First-principles data

yttrium chromium carbide Y<sub>3</sub>CrC<sub>3</sub> (Cmcm)
functional: r2SCAN+rVV10
G: 71 GPa
Young's modulus of elasticity: 179 GPa

tantalum molybdenum oxide TaMoO<sub>4</sub> (I4<sub>1</sub>md)
functional: r2SCAN+U
G: 93.5 GPa
Young's modulus of elasticity: 248 GPa
Poisson's ratio: 0.33
D<sub>calc</sub>: 8.09 g cm⁻³
B: 233 GPa
universal anisotropy index A^U: 2.5

Sr2ZnSbAs (Cmc21)
functional: r2SCAN+rVV10
G: 26.1 GPa
Young's modulus of elasticity: 65.3 GPa
Poisson's ratio: 0.25
D<sub>calc</sub>: 4.97 g cm⁻³
B: 43.5 GPa
universal anisotropy index A^U: 0.46

Ca3NiP4 (Immm)
functional: r2SCAN
G: 38.3 GPa
Young's modulus of elasticity: 97.2 GPa
Poisson's ratio: 0.27
D<sub>calc</sub>: 3.02 g cm⁻³
B: 69.1 GPa
universal anisotropy index A^U: 0.53

YHfNi2As2 (P63/mmc)
functional: r2SCAN
G: 74.9 GPa
Young's modulus of elasticity: 190 GPa
Poisson's ratio: 0.27
D<sub>calc</sub>: 8.78 g cm⁻³
B: 134 GPa
universal anisotropy index A^U: 0.16

Ba5Al5Bi (P-6m2)
functional: r2SCAN
G: 21.1 GPa
Young's modulus of elasticity: 51.5 GPa
Poisson's ratio: 0.22
D<sub>calc</sub>: 4.75 g cm⁻³
B: 30.9 GPa
universal anisotropy index A^U: 0.13

strontium yttrium nitride Sr<sub>2</sub>YN<sub>2</sub> (R-3m)
functional: r2SCAN
G: 16 GPa
Young's modulus of elasticity: 43 GPa

ScIrPtIn (I-4m2)
functional: r2SCAN
G: 83.4 GPa
Young's modulus of elasticity: 216 GPa
Poisson's ratio: 0.30
D<sub>calc</sub>: 13.5 g cm⁻³
B: 178 GPa
universal anisotropy index A^U: 0.35

KSb<sub>2</sub>(PO<sub>4</sub>)(SO<sub>4</sub>)<sub>2</sub> (P-1)
functional: r2SCAN
G: 17.6 GPa
Young's modulus of elasticity: 44.3 GPa
Poisson's ratio: 0.26
D<sub>calc</sub>: 3.68 g cm⁻³
B: 27.7 GPa
universal anisotropy index A^U: 1.3

In<sub>2</sub>SbTe (P4/mmm)
functional: r2SCAN+rVV10
G: 29.3 GPa
Young's modulus of elasticity: 74.7 GPa
Poisson's ratio: 0.28
D<sub>calc</sub>: 6.98 g cm⁻³
B: 55.4 GPa
universal anisotropy index A^U: 0.68

ordered Mn<sub>2</sub>Ga<sub>0.5</sub>Al<sub>2.5</sub> (C2/m)
functional: r2SCAN
G: 68 GPa
Young's modulus of elasticity: 165 GPa

Remeika phase Ca<sub>3</sub>Ir<sub>4</sub>Sn<sub>13</sub>
functional: r2SCAN
G: 34.1 GPa
Young's modulus of elasticity: 90.3 GPa
Poisson's ratio: 0.32
D<sub>calc</sub>: 8.68 g cm⁻³
B: 85.7 GPa
universal anisotropy index A^U: 0.76

barium strontium arsenide Ba<sub>2</sub>Sr<sub>3</sub>As<sub>4</sub> (P2<sub>1</sub>/c)
functional: r2SCAN+rVV10
G: 25.2 GPa
Young's modulus of elasticity: 62.7 GPa
Poisson's ratio: 0.24
D<sub>calc</sub>: 4.94 g cm⁻³
B: 40.3 GPa
universal anisotropy index A^U: 0.27

Sc6Mg5Sn (Cmmm)
functional: r2SCAN
G: 31.5 GPa
Young's modulus of elasticity: 79.6 GPa
Poisson's ratio: 0.26
D<sub>calc</sub>: 3.09 g cm⁻³
B: 56.3 GPa
universal anisotropy index A^U: 5.2

BaMoF7 (P21/c)
functional: r2SCAN+U
G: 10 GPa
Young's modulus of elasticity: 27 GPa

Pm2Mg3Hg3 (R3m)
functional: r2SCAN
G: 26 GPa
Young's modulus of elasticity: 68 GPa

ordered Sr<sub>0.625</sub>Ca<sub>0.375</sub> (P4/mmm)
functional: r2SCAN
G: 5.8 GPa
Young's modulus of elasticity: 15.3 GPa
Poisson's ratio: 0.31
D<sub>calc</sub>: 2.25 g cm⁻³
B: 13.5 GPa
universal anisotropy index A^U: 2.6

Fe3Ir5 (Cmmm)
functional: r2SCAN
G: 140 GPa
Young's modulus of elasticity: 359 GPa

Hf2ZnN (Cmcm)
functional: r2SCAN
G: 108 GPa
Young's modulus of elasticity: 265 GPa

wurtzite-stannite Cu<sub>2</sub>CdSiSe<sub>4</sub>
functional: r2SCAN
G: 26 GPa
Young's modulus of elasticity: 68 GPa

sodium germanide Na<sub>5</sub>Ge<sub>2</sub> (R-3m)
functional: r2SCAN+rVV10
G: 13 GPa
Young's modulus of elasticity: 32 GPa

Ir-Ta-Al compound Ir<sub>2</sub>TaAl (P4/mmm)
functional: r2SCAN
G: 146 GPa
Young's modulus of elasticity: 372 GPa
Poisson's ratio: 0.27
D<sub>calc</sub>: 16.8 g cm⁻³
B: 275 GPa
universal anisotropy index A^U: 0.14

scandium zirconium nitride Sc<sub>20</sub>Zr<sub>7</sub>N<sub>26</sub> (Fm-3m)
functional: r2SCAN
G: 161 GPa
Young's modulus of elasticity: 387 GPa

ordered Hf<sub>1.5</sub>Zr<sub>1.5</sub>Al (R32)
functional: r2SCAN
G: 57.8 GPa
Young's modulus of elasticity: 147 GPa
Poisson's ratio: 0.27
D<sub>calc</sub>: 8.58 g cm⁻³
B: 105 GPa
universal anisotropy index A^U: 0.19

Ti-Fe-Ni compound Ti<sub>4</sub>FeNi (F-43m)
functional: r2SCAN
G: 60 GPa
Young's modulus of elasticity: 156 GPa

CuSbS (Pmn2<sub>1</sub>)
functional: r2SCAN
G: 23.3 GPa
Young's modulus of elasticity: 63.6 GPa
Poisson's ratio: 0.36
D<sub>calc</sub>: 6.12 g cm⁻³
B: 76.5 GPa
universal anisotropy index A^U: 0.53

La-Pd-Pt compound LaPd<sub>2</sub>Pt<sub>3</sub> (P6/mmm)
functional: r2SCAN
G: 67 GPa
Young's modulus of elasticity: 179 GPa

cesium americium sulfide CsAmS<sub>2</sub> (R-3m)
functional: r2SCAN+rVV10
G: 23.6 GPa
Young's modulus of elasticity: 59.7 GPa
Poisson's ratio: 0.26
D<sub>calc</sub>: 6.08 g cm⁻³
B: 42.1 GPa
universal anisotropy index A^U: 0.73

V-Co-Pt compound VCo<sub>2</sub>Pt (I-4m2)
functional: r2SCAN
G: 115 GPa
Young's modulus of elasticity: 292 GPa

KNa2LaPd6B2 (R3m)
functional: r2SCAN
G: 19 GPa
Young's modulus of elasticity: 52 GPa

tantalum molybdenum carbide TaMo<sub>2</sub>C<sub>3</sub> (P-62m)
functional: r2SCAN
G: 208 GPa
Young's modulus of elasticity: 520 GPa

Cd<sub>3</sub>Te<sub>2</sub>S (Cmc2<sub>1</sub>)
functional: r2SCAN+rVV10
G: 14 GPa
Young's modulus of elasticity: 39 GPa